When Dy2InPd2 [#127] is calculated with DFT (r2SCAN), the nearest neighbours (Pd–Pd) is 2.78 Å, the nearest neighbours (Dy–Pd) is 2.83 Å and the nearest neighbours (Pd–In) is 3.03 Å.

We ran DFT (r2SCAN) on BiNb6Ta [#200] (remark: metallic, and in good metals electrons carry most of the heat) and found that its bulk over shear modulus is 2.12, its longitudinal sound speed is 5.20 km/s, its transverse sound speed is 2.80 km/s, its mean sound speed is 3.12 km/s, its Debye temperature is 350 K and its minimum lattice thermal conductivity is 0.85 W/(m K).